Computed values

According to r2SCAN and HSE06, La3NiAlS7 in P63 has a strongest infrared line of 261 cm-1, a strongest infrared line's intensity of 1011 km/mol, a total infrared intensity of 5895 km/mol and a highest polar longitudinal frequency of 493 cm-1.

At the r2SCAN+rVV10 level, 121Sb Mössbauer spectroscopy of hexagonal Nd3TiSb5 in P63/mcm shows a mean isomer shift against InSb of 0.28 mm/s.

According to HSE06+D3, 1T-hafnium diselenide (+2.25% [11-20]/[1-100] shear strain) has a computed band gap of 1.03 eV. In experiments on unstrained HfSe2 (P-3m1), the band gap is 1.1 eV.

At the r2SCAN meta-GGA level, orthorhombic CoGa3 in Pnma shows a mean Bader charge (Co) of -0.58 e and a mean Bader charge (Ga) of 0.19 e.

At the r2SCAN+rVV10 level, rhombohedral Rb4AcU3Te8 in R-3m shows an energy above hull of 5 meV/atom, a cohesive energy of 4.20 eV/atom, a density of 5.96 g/cm³ and a formation energy with spin-orbit coupling of -1.336 eV/atom.

At the r2SCAN meta-GGA level, tetragonal SrPd4SnP2 in P4/mmm shows a unscreened plasma energy of free electrons of 4.69 eV, a least unscreened plasma energy over polarisations of 3.96 eV, a lowest plasmon of 14.17 eV, a plasmonic quality −ε1/ε2 at 633 nm of 0.57, a sunlight absorbed by an opaque piece of 43 % and a daylight through a 10 nm film of 46 %.

At the r2SCAN shifted to the HSE06 gap level, rhombohedral SrSeF6 in R-3m shows a refractive index at long wavelengths of 1.72, an electronic permittivity of 2.97, a refractive index at 589 nm of 1.76, a birefringence at long wavelengths of 0.052, a birefringence at 589 nm of 0.050 and a Abbe number of 30.

According to r2SCAN meta-GGA, HfTiAl2 in P4/mmm has a lowest optical phonon at the zone centre (negative if imaginary) of 216.4 cm⁻¹.

According to r2SCAN+rVV10, monoclinic C8H7BrN2 in P21/c has an energy above hull of 285 meV/atom, a cohesive energy of 4.95 eV/atom and a density of 1.84 g/cm³.

At the r2SCAN meta-GGA level, YAg6O8Cl in Fm-3m shows a mean Bader basin volume (Ag) of 16.9 Å³, a mean Bader basin volume (Y) of 12.2 Å³, a mean Bader basin volume (Cl) of 32.4 Å³ and a mean Bader basin volume (O) of 12.0 Å³.

At the r2SCAN meta-GGA level, cubic In4Bi3 in I-43d shows a formation energy of 0.02 eV per atom.

At the HSE06 hybrid DFT level, MgNpS3 in P21/m shows a computed least direct gap of 1.22 eV.

At the r2SCAN+rVV10 level, CaFe2I6 in C2/m shows a mean distance from the Ca site to its 6 nearest neighbours of 3.082 Å.

According to r2SCAN meta-GGA, orthorhombic Zn5Al3 in Cmmm has a reflectance (450 nm) of 84 %, a reflectance (550 nm) of 73 %, a reflectance (633 nm) of 78 % and a reflectance (650 nm) of 82 %.

At the r2SCAN+SOC level, free carriers (electrons) in monoclinic NaLaMgWO6 in C2/m shows a Seebeck coefficient at 300 K (doping 1e+18 per cm³) of -601 μV/K, a Seebeck coefficient at 300 K (doping 1e+19 per cm³) of -403 μV/K, a Seebeck coefficient at 300 K (doping 1e+20 per cm³) of -208 μV/K and a Seebeck coefficient at 300 K (doping 1e+21 per cm³) of -47 μV/K.

According to r2SCAN meta-GGA, cubic Sr4ScTi3O12 in Im-3m has a nearest neighbours (Ti–O) of 1.90 Å, a nearest neighbours (Sc–O) of 2.05 Å and a nearest neighbours (Sr–O) of 2.80 Å.

At the HSE06+SOC level, cubic Li3Ag2Ge3 in Pn-3m shows a undoped Seebeck coefficient (300 K) of -22 μV/K, a undoped Seebeck coefficient (600 K) of -18 μV/K and a undoped Seebeck coefficient (900 K) of -17 μV/K.

At the r2SCAN+D3(BJ) level, tetragonal potassium azide shows a computed band gap of 4.70 eV.

According to r2SCAN meta-GGA, orthorhombic ScGe3 in Cmcm has a superconducting gap of 0.15 meV, a gap spread of 65 %, a London penetration depth of 45 nm, a coherence length of 790 nm, a Sommerfeld coefficient with phonon enhancement of 4.3 mJ/(K² mol of formula units) and a states of both spins at Fermi level of 0.31 per eV per atom.

According to DFT (PBEsol), the (001) surface of tetragonal Ti3Nb2C2N3 in I4/mmm (10.8-Å-thick slab) (remark: doubtful) has a work function of 4.03 eV.

At the r2SCAN meta-GGA level, hexagonal ZrNiAs in P-6m2 shows a nearest neighbours (Ni–As) of 2.25 Å and a nearest neighbours (Zr–Ni) of 2.90 Å.

At the a dielectric-dependent hybrid+SOC level, BiAlO3/CaHf0.5Sn0.5O3 on BiAl0.75Y0.25O3(001) (remark: this method failed a lab check: barrier for electrons) shows an electron barrier from the first layer into the second of 3.089 eV.

At the r2SCAN meta-GGA level, Cu2BeO4 in Pnma shows a computed band gap of 0.39 eV.

At the r2SCAN with HSE06 band edges level, a sodium dopant on a calcium site in monoclinic calcium acid pyrophosphate (CaH2P2O7) in C2/c (remark: further charges may be stable) shows an emission width at 300 K (electron capture at charge 0) of 1.02 eV.